Computed values

Ca3V2O7 (I4/mmm)
functional: r2SCAN meta-GGA
volume of the unit cell: 275.9 Å³
number of formula units Z: 2
volume per atom: 11.50 Å³